Calculated properties

We ran PBEsol, harmonic on ThV2O7 [P6_3/mmc] and found that its ratio of the lowest phonon gap's upper edge to its lower (1 if there is no gap) by PBEsol is 1.06, its zero-point energy by PBEsol is 67.0 meV per atom, its vibrational entropy at 298 K by PBEsol is 248 J/(mol K) and its harmonic heat capacity at 298 K by PBEsol is 189 J/(mol K).
We ran PET-OMAD-S (machine-learned potential) on B4 magnesium sulfide (MgS) and found that its lowest optical phonon at the zone centre (negative if imaginary) is 79.17 cm⁻¹, its mean linear thermal expansion coefficient at 300 K is 7.682 10⁻⁶/K, its mean Grüneisen parameter at 300 K is 0.778, its heat capacity at constant pressure at 300 K is 44.32 J/(mol K) and its entropy at 298.15 K is 53.62 J/(mol K). Experimentally, MgS (Fm-3m) has a heat capacity of 45.6 J/(mol K) (298 K). Experimentally, MgS (cubic, Fm-3m) has a linear thermal expansion coefficient of 14.6 10⁻⁶/K. Experimentally, MgS (niningerite, Fm-3m) has a standard entropy of 50.3 J/(mol K) (298.15 K).
When Cu3Au-type HfIr3 is calculated with DFT-LDA, the lowest optical phonon at the zone centre (negative if imaginary) is 138.1 cm⁻¹, the mean linear thermal expansion coefficient at 300 K is 6.229 10⁻⁶/K, the mean Grüneisen parameter at 300 K is 2.239, the heat capacity at constant pressure at 300 K is 98.88 J/(mol K) and the entropy at 298.15 K is 142.36 J/(mol K).
We ran PET-OMAD-S (machine-learned potential) on Zn2SeO [P-4m2] and found that its mean linear thermal expansion coefficient at 300 K is 4.266 10⁻⁶/K, its mean Grüneisen parameter at 300 K is 0.500, its heat capacity at constant pressure at 300 K is 89.96 J/(mol K) and its entropy at 298.15 K is 123.28 J/(mol K).
When Ta3HfC4 [P4/mmm] is calculated with GGA-PBEsol, the lowest optical phonon at the zone centre (negative if imaginary) is 114.3 cm⁻¹, the mean linear thermal expansion coefficient at 300 K is 5.330 10⁻⁶/K, the thermal expansion coefficient across the c axis at 300 K is 5.823 10⁻⁶/K, the thermal expansion coefficient along the c axis at 300 K is 4.346 10⁻⁶/K, the mean Grüneisen parameter at 300 K is 1.874 and the heat capacity at constant pressure at 300 K is 150.16 J/(mol K).
When Ag2AuIn5Bi [I-4m2] is calculated with PBEsol, quasi-harmonic to first order, at constant pressure, with the electrons' part, if any, the heat capacity at constant pressure at 300 K by PBEsol is 230.4 J/(mol K).
We ran PBEsol+DMFT at 600 K with a fixed double counting on V5S4 [I4/m] (double counting: fixed, kelvin: 600) and found that its magnetic ions' share of the states at the poorer edge of the gap by DMFT, taken as 0 if there is no gap or a wide band sets it is 0.0 % and its electronic heat capacity coefficient by DMFT is 18.9 mJ/(mol K²).
We ran r2SCAN, quasi-harmonic to first order, at constant pressure, with the electrons' part, if any on RbTaMoO6 [P4_1] and found that its heat capacity at constant pressure at 300 K by r2SCAN is 172.8 J/(mol K).
When titanium monosulfide (TiS) [P6_3/mmc] is calculated with PET-OMAD-S (machine-learned potential), the lowest optical phonon at the zone centre (negative if imaginary) is 238.3 cm⁻¹, the mean linear thermal expansion coefficient at 300 K is 11.54 10⁻⁶/K, the thermal expansion coefficient across the c axis at 300 K is 17.27 10⁻⁶/K, the thermal expansion coefficient along the c axis at 300 K is 0.082 10⁻⁶/K, the mean Grüneisen parameter at 300 K is 1.859 and the heat capacity at constant pressure at 300 K is 44.04 J/(mol K). Experimentally, TiS (P63/mmc) has a heat capacity of 48.1 J/(mol K) (298.15 K).
We ran GGA-PBEsol on NiAs-type PtSn [P63/mmc] and found that its entropy at 298.15 K is 83.54 J/(mol K).
We ran DFT-LDA on B1 magnesium oxide (MgO) and found that its mean linear thermal expansion coefficient at 300 K is 9.993 10⁻⁶/K, its mean Grüneisen parameter at 300 K is 1.538, its heat capacity at constant pressure at 300 K is 37.06 J/(mol K) and its entropy at 298.15 K is 26.42 J/(mol K). When MgO (Fm-3m) is measured, the linear thermal expansion coefficient is 13 10⁻⁶/K (periclase), the Grüneisen parameter is 1.55 (thermodynamic, from αK_T/ρC_V), the heat capacity is 37.4 J/(mol K) and the standard entropy is 6.4 cal/(mol K) (298 K, low-temperature heat capacity).
When half-Heusler ScAuSn [F-43m] (element: Au) is calculated with PBEsol, harmonic, the ratio of the lowest phonon gap's upper edge to its lower (1 if there is no gap) by PBEsol is 1.28, the zero-point energy by PBEsol is 27.4 meV per atom, the vibrational entropy at 298 K by PBEsol is 109.8 J/(mol K), the mean frequency of Au's vibrations by PBEsol is 101 cm⁻¹, the mean force constant of Au by PBEsol is 140 N/m and the root-mean-square displacement of Au along one axis at 0 K by PBEsol is 0.0317 Å.
We ran GGA-PBEsol on B2 RhAl [Pm-3m] and found that its mean linear thermal expansion coefficient at 300 K is 8.662 10⁻⁶/K, its mean Grüneisen parameter at 300 K is 1.953, its heat capacity at constant pressure at 300 K is 45.46 J/(mol K) and its entropy at 298.15 K is 49.92 J/(mol K).
We ran GGA-PBEsol on InGaN2 [P3m1] and found that its lowest optical phonon at the zone centre (negative if imaginary) is 105.8 cm⁻¹, its mean linear thermal expansion coefficient at 300 K is 4.248 10⁻⁶/K, its thermal expansion coefficient across the c axis at 300 K is 4.985 10⁻⁶/K, its thermal expansion coefficient along the c axis at 300 K is 2.773 10⁻⁶/K, its mean Grüneisen parameter at 300 K is 0.835 and its heat capacity at constant pressure at 300 K is 75.80 J/(mol K).
When MgSnS2 [I4_1/amd] is calculated with harmonic phonons (PBEsol, with r2SCAN's Born charges), the ratio of the lowest phonon gap's upper edge to its lower (1 if there is no gap) by PBEsol is 1.04, the zero-point energy by PBEsol is 28.3 meV per atom, the vibrational entropy at 298 K by PBEsol is 145.2 J/(mol K) and the harmonic heat capacity at 298 K by PBEsol is 94.8 J/(mol K).
When YbAg5 [F-43m] is calculated with PBEsol, quasi-harmonic to first order, at constant pressure, with the electrons' part, if any, the heat capacity at constant pressure at 300 K by PBEsol is 155.4 J/(mol K).
When BaCdTi2O6 [R3] is calculated with PBEsol, harmonic, the ratio of the lowest phonon gap's upper edge to its lower (1 if there is no gap) by PBEsol is 1.06, the zero-point energy by PBEsol is 58.6 meV per atom and the vibrational entropy at 298 K by PBEsol is 219 J/(mol K).
When ScAlGaN3 [P3m1] is calculated with PET-OMAD-S (machine-learned potential), the entropy at 298.15 K is 94.80 J/(mol K).
When TlCuS [P4/nmm] (element: Cu) is calculated with a learned potential, harmonic, at constant volume, on a structure that the potential relaxed and DFT didn't, the harmonic heat capacity at 298 K by a learned potential is 72.0 J/(mol K).
When Ba3Au2 [P4/mbm] is calculated with a learned potential, harmonic, on a structure that the potential relaxed and DFT didn't, the ratio of the lowest phonon gap's upper edge to its lower (1 if there is no gap) by a learned potential is 1, the zero-point energy by a learned potential is 11.5 meV per atom and the vibrational entropy at 298 K by a learned potential is 283.5 J/(mol K).
When CsCl-type CsBr [Pm-3m] (at 4 GPa) is calculated with PET-OMAD-S (machine-learned potential), the mean linear thermal expansion coefficient at 300 K is 22.06 10⁻⁶/K, the mean Grüneisen parameter at 300 K is 1.813, the heat capacity at constant pressure at 300 K is 50.94 J/(mol K) and the entropy at 298.15 K is 98.74 J/(mol K). When CsBr (CsCl structure, Pm-3m) at ambient pressure is measured, the linear thermal expansion coefficient is 46.7 10⁻⁶/K (270 K, optical interference) and the Grüneisen parameter is 2.031 (293 K). When CsBr (Pm-3m) at ambient pressure is measured, the standard entropy is 27.02 cal/(mol K) (298 K). When CsBr (cubic, Pm-3m) at ambient pressure is measured, the heat capacity is 51.76 J/(mol K).
When Cs2PtC2 [P-3m1] is calculated with PET-OMAD-S (machine-learned potential), the lowest optical phonon at the zone centre (negative if imaginary) is 26.41 cm⁻¹, the mean linear thermal expansion coefficient at 300 K is 25.68 10⁻⁶/K, the thermal expansion coefficient across the c axis at 300 K is 42.42 10⁻⁶/K, the thermal expansion coefficient along the c axis at 300 K is -7.796 10⁻⁶/K, the mean Grüneisen parameter at 300 K is 1.669 and the heat capacity at constant pressure at 300 K is 109.20 J/(mol K).
We ran PBEsol+DMFT at 600 K with a fixed double counting on Ti5AlSb2 [I4/mcm] (double counting: fixed, kelvin: 600) and found that its magnetic ions' share of the states at the poorer edge of the gap by DMFT, taken as 0 if there is no gap or a wide band sets it is 0.0 % and its electronic heat capacity coefficient by DMFT is 17.6 mJ/(mol K²).
We ran r2SCAN, harmonic on SrZnPH [P4/nmm] and found that its vibrational entropy at 298 K by r2SCAN is 104.8 J/(mol K), its lowest phonon among the waves that double the cell (negative if imaginary) by r2SCAN is 50 cm⁻¹, its highest phonon at Γ without the LO shift by r2SCAN is 942 cm⁻¹, its mean phonon frequency by r2SCAN is 344 cm⁻¹, its zero-point energy by r2SCAN is 64.0 meV per atom and its most imaginary phonon (negative, or 0 if there is none) by r2SCAN is 0 cm⁻¹.
When ordered AlP0.5As0.5 [P3m1] is calculated with PET-OMAD-S (machine-learned potential), the lowest optical phonon at the zone centre (negative if imaginary) is 77.95 cm⁻¹, the mean linear thermal expansion coefficient at 300 K is 4.255 10⁻⁶/K, the thermal expansion coefficient across the c axis at 300 K is 4.916 10⁻⁶/K, the thermal expansion coefficient along the c axis at 300 K is 2.934 10⁻⁶/K, the mean Grüneisen parameter at 300 K is 0.576 and the heat capacity at constant pressure at 300 K is 43.06 J/(mol K).
When sudburyite (palladium antimonide) (PdSb) [P6_3/mmc] is calculated with GGA-PBEsol, the lowest optical phonon at the zone centre (negative if imaginary) is 85.07 cm⁻¹, the mean linear thermal expansion coefficient at 300 K is 11.54 10⁻⁶/K, the thermal expansion coefficient across the c axis at 300 K is 11.79 10⁻⁶/K, the thermal expansion coefficient along the c axis at 300 K is 11.03 10⁻⁶/K, the mean Grüneisen parameter at 300 K is 2.092 and the heat capacity at constant pressure at 300 K is 50.14 J/(mol K).
When Sc2GaN3 [I4/mmm] is calculated with PET-OMAD-S (machine-learned potential), the lowest optical phonon at the zone centre (negative if imaginary) is 84.23 cm⁻¹, the mean linear thermal expansion coefficient at 300 K is 11.43 10⁻⁶/K, the thermal expansion coefficient across the c axis at 300 K is 14.09 10⁻⁶/K, the thermal expansion coefficient along the c axis at 300 K is 6.115 10⁻⁶/K, the mean Grüneisen parameter at 300 K is 2.323 and the heat capacity at constant pressure at 300 K is 118.56 J/(mol K).
When TaOsSb [F-43m] (element: Sb) is calculated with r2SCAN, harmonic, the ratio of the lowest phonon gap's upper edge to its lower (1 if there is no gap) by r2SCAN is 1, the zero-point energy by r2SCAN is 29.4 meV per atom, the vibrational entropy at 298 K by r2SCAN is 101.1 J/(mol K), the harmonic heat capacity at 298 K by r2SCAN is 71.1 J/(mol K), the mean frequency of Sb's vibrations by r2SCAN is 170 cm⁻¹ and the root-mean-square displacement of Sb along one axis at 298 K by r2SCAN is 0.059 Å.
We ran PBEsol, harmonic, at constant volume on NaMgGa4 [P-6m2] and found that its harmonic heat capacity at 298 K by PBEsol is 142.8 J/(mol K).
When beta-mercury sulfide (HgS) [F-43m] is calculated with GGA-PBEsol, the mean Grüneisen parameter at 300 K is 0.338, the heat capacity at constant pressure at 300 K is 47.00 J/(mol K) and the entropy at 298.15 K is 87.48 J/(mol K). Experiment gives it a heat capacity of 48.8 J/(mol K) (sphalerite, 300 K) and a standard entropy of 19.9 cal/(mol K) (metacinnabar).
We ran PET-OMAD-S (machine-learned potential) on hexagonal-diamond Ge [P63/mmc] (at 6 GPa) and found that its lowest optical phonon at the zone centre (negative if imaginary) is 47.79 cm⁻¹, its mean linear thermal expansion coefficient at 300 K is 5.860 10⁻⁶/K, its thermal expansion coefficient across the c axis at 300 K is 8.913 10⁻⁶/K, its thermal expansion coefficient along the c axis at 300 K is -0.246 10⁻⁶/K, its mean Grüneisen parameter at 300 K is 0.872 and its heat capacity at constant pressure at 300 K is 22.94 J/(mol K). Experiment gives Ge (Fd-3m) at ambient pressure a Grüneisen parameter of 0.77 (298 K, heat capacity taken from Debye model, expansion and bulk modulus). Experiment gives Ge (cubic, Fd-3m) at ambient pressure a linear thermal expansion coefficient of 5.9 10⁻⁶/K (298 K). Experiment gives Ge (diamond cubic, Fd-3m) at ambient pressure a linear thermal expansion coefficient of 5.7 10⁻⁶/K (298 K). Experiment gives Ge (diamond, Fd-3m) at ambient pressure a linear thermal expansion coefficient of 5.75 10⁻⁶/K and a heat capacity of 22.5 J/(mol K) (273 to 373 K).
We ran PBEsol, quasi-harmonic to first order, at constant pressure, with the electrons' part, if any on Hf2Zr3Ir3H [P63/mcm] and found that its heat capacity at constant pressure at 300 K by PBEsol is 214.2 J/(mol K).